r2SCAN+rVV10 predicts that RbPtH2Cl8 (P-1) has a unit cell volume (Z = 1) of 284.0 Å³. r2SCAN+rVV10 predicts that Be3 P2 (I-42d, No. 122) has a conventional cell volume (Z = 4) of 261.6 Å³. DFT (LDA) gives CuF2 (Cmce) (remark: not the ground state; doubtful) a unit cell volume (Z = 4) of 128.6 Å³. MEAM (force field) predicts that Fe7 Pt1 (Cmmm, No. 65) (remark: doubtful: it relaxed to a cell whose proportions differ from the given one's by over 8%) has a conventional cell volume (16 atoms) of 196.4 Å³ and a volume per atom of 12.28 Å³. PBE+D3(BJ) gives CdHgBr4 (P-4m2) a unit cell volume (6 atoms) of 198.6 Å³. DFT-r2SCAN gives PbAu2GeO4 (I222) a volume of the conventional unit cell (16 atoms) of 263.9 Å³. HSEsol gives Mn1 Zn13 (C2/m, No. 12) (remark: doubtful) a conventional cell volume of 406.4 Å³ and a number of formula units Z of 2. DFT-r2SCAN gives Hf3 Si1 (Cmcm, No. 63) a conventional cell volume (Z = 4) of 318.2 Å³. MACE-MPA-0 (machine-learned potential) predicts that Co2 Ni2 Ru3 (R-3m, No. 166) has a volume of the unit cell (hexagonal axes, Z = 3) of 260.7 Å³ and a volume per atom of 12.41 Å³. DFT-r2SCAN gives Pb2 S1 Se3 Sn2 (I4/mmm, No. 139) a volume of the conventional unit cell (16 atoms) of 443.9 Å³ and a volume per atom of 27.75 Å³. DFT-PBE gives Co1 Cu1 Si2 (Pmc21, No. 26) a conventional cell volume of 101.5 Å³ and a number of formula units Z of 2. MACE-MPA-0 (machine-learned potential) predicts that Al2 Bi1 O6 Sc1 (P4/mmm, No. 123) has a volume of the unit cell of 103.5 Å³, a number of formula units Z of 1 and a volume per atom of 10.35 Å³.